the bands' velocities (r²SCAN, with PBEsol's spin-orbit correction) run on Y2Pt6Ge in C2/m finished: plasma energy in r2SCAN, with any correction for spin-orbit coupling = 3.21 eV